First-principles data

Formula & Space group & Functional & Result \\
\hline
Sc2Ni2In & P4/mbm & DFT-r2SCAN & average energy of a set of vacancies 1.22 eV \\
orthorhombic NbON (niobium oxynitride) & No. 43 & DFT-r2SCAN & enthalpy of formation -1.92 eV atom⁻¹ \\